DFT results

YIr6Si4 (#187) | r²SCAN (remark: metallic, and in good metals electrons carry most of the heat) | bulk/shear modulus ratio: 2.24 | P-wave velocity V_P: 5.45 km s⁻¹ | transverse speed of sound: 2.89 km s⁻¹ | average elastic wave velocity v_m: 3.23 km s⁻¹ | Debye temperature: 392 K | κ_ph,min: 1.0 W/m-K
FeIr5 (#65) | r²SCAN | maximum local magnetic moment: 3.19 μ_B | magnetic polarization J: 0.00 T | absolute spin polarisation at the Fermi level: 0.00 % | energy gain of the FM state over the most stable alternative spin configuration: -102 meV per magnetic atom
CaSc2Se3 (#71) | r²SCAN | partial DOS of Ca 3d states at E_F per eV and Ca atom: 0.25 | partial DOS of Sc 3d states at E_F per eV and Sc atom: 1.15 | partial DOS of Se 4p states at E_F per eV and Se atom: 0.056
Ca4Pd3Zn (I4/mcm) | r²SCAN | partial DOS of Ca 3d states at E_F per eV and Ca atom: 0.36 | partial DOS of Pd 4d states at E_F per eV and Pd atom: 0.10 | partial DOS of Zn 3d states at E_F per eV and Zn atom: 0.005
MnIn4 (#229) | TPSS (remark: doubtful: it includes the strain energy of another functional's geometry) | formation energy: 0.08 eV/atom
Ta6Mo5Pt (#71) | r²SCAN | cell volume per atom: 16.6 Å3/atom
BiRuTaO7 (#14) | r2SCAN+rVV10 | magnetic moment: 0.00 μ_B/atom
CaVNiAs2 (I-4m2) | r²SCAN | modulus of rigidity: 25.3 GPa | modulus of elasticity: 68.0 GPa | lateral contraction ratio ν: 0.34 | ρ: 5.41 g cm⁻³ | incompressibility K: 68.9 GPa | universal anisotropy index (5G_V/G_R + K_V/K_R − 6): 2.3